DFT (r2SCAN) gives L21 Ni$_2$HfGa a formation energy of -0.56 eV per atom.

DFT (r2SCAN) predicts that IrWO6 (R-3) has a largest atomic moment of 0.60 μB, a magnetisation of 0.00 T, a size of the spin polarisation at Fermi level of 0.00 % and a lead of parallel spins over the best other order of -71.3 meV per magnetic atom.

DFT (r2SCAN) predicts that Cu4 Ni3 Y2 (#69) has an interband ε2 (3 eV) of 13 and an interband ε2 (5 eV) of 7.2.

r²SCAN+rVV10 predicts that amorphous Ge35Sb24Te29S12 (remark: a learned potential made the glass) has a density of 5.334 g/cm³, a Young's modulus of 29.299 GPa, a mean coordination of 2.997, a mean bond length of 2.662 Å and a formation energy of 0.024 eV/atom.

r²SCAN+rVV10 with HSE06 band edges predicts that nitrogen-site phosphorus (PN) in C$_{15}$H$_{15}$NSe$_2$ (#2) has a zero phonon line (hole capture at charge -1) of 3.40 eV, a relaxation energy (hole capture at charge -1) of 1.42 eV, a mean phonon energy (hole capture at charge -1) of 25 meV, a lower bound on the Huang Rhys factor (hole capture at charge -1) of 56.9, a classical barrier to nonradiative capture (hole capture at charge -1) of 0.69 eV and an emission peak if radiative (hole capture at charge -1) of 1.98 eV.

r²SCAN + SOC predicts that Cd1 Ge1 Te4 Tl2 (#121) (remark: The undoped crystal's own electrons and holes change the coefficient by 10 μV/K or more up to 10¹⁹ per cm³ at 600 K and up to 10¹⁹ at 900 K, and the second set's often at heavier doping and lower temperature too. Those values, of which some even have their sign reversed, hang on the gap, and on giving electrons and holes the same relaxation time. r2SCAN usually makes a gap too narrow. HSE06 gives these bands a gap of 0.59 eV) has a undoped Seebeck coefficient (a, 300 K) of -102 μV/K, a undoped Seebeck coefficient (a, 600 K) of -63 μV/K, a undoped Seebeck coefficient (a, 900 K) of -68 μV/K, a undoped Seebeck coefficient (c, 300 K) of -719 μV/K, a undoped Seebeck coefficient (c, 600 K) of -398 μV/K and a undoped Seebeck coefficient (c, 900 K) of -266 μV/K.

DD-r²SCANH gives Ge substituting for B (site 2 of 2) in SrB4O7 (Pmn21) (1 in 16) a calculated gap between filled and empty levels of 4.335 eV, a net spin moment of the cell of 1 μB and a largest spin moment on one atom of 0.175 μB.

hybrid DFT (HSE06) gives Mg2In2Se5 (R3m) a calculated band gap of 0.80 eV.

DFT (r2SCAN) gives Ti2Co2In (Cmmm) an electrons per atom (filled shells, Ti 3d) of 2.9, a band centre from the Fermi level (filled shells, Ti 3d) of -2.02 eV, an electrons per atom (filled shells, Co 3d) of 7.9, a band centre from the Fermi level (filled shells, Co 3d) of -2.05 eV, an electrons per atom (filled shells, In 5s) of 1.2 and a band centre from the Fermi level (filled shells, In 5s) of -5.94 eV.

DFT (r2SCAN) gives Li1 P1 Zr1 (#139) a states at the Fermi level of 0.40 per eV per atom.

hybrid DFT (HSE06) gives W2IrPt (P4/mmm) (remark: doubtful: it includes the strain energy of another functional's geometry) a formation energy of -0.28 eV per atom.

DFT (r2SCAN) predicts that Ac2 Ag1 Au3 (#25) has a states at the Fermi level per eV per atom of its element (Ac 6d) of 0.92, a states at the Fermi level per eV per atom of its element (Ac 5f) of 0.16, a states at the Fermi level per eV per atom of its element (Ag 4d) of 0.034 and a states at the Fermi level per eV per atom of its element (Au 5d) of 0.053.

DFT (r2SCAN) predicts that Rh4CuGa5 (P4/mmm) has an interband ε2 (0.5 eV) of 38, an interband ε2 (0.75 eV) of 36, an interband ε2 (1 eV) of 44, an interband ε2 (1.25 eV) of 41, an interband ε2 (1.5 eV) of 25 and an interband ε2 (2 eV) of 18.

DFT (r2SCAN) gives Mn2 V1 Zn1 (#123) a log moment slope with log volume of 0.79 and a hydrostatic bulk modulus of 101 GPa.

DFT (r2SCAN) predicts that Mg3RhCu2In3 (P-62m) has a bulk modulus of 76 GPa.

r²SCAN+rVV10 predicts that a random mixed crystal of Hf$_{0.952}$Co$_{0.048}$Se$_2$ (#164) has a formation energy of -1.47 eV per atom.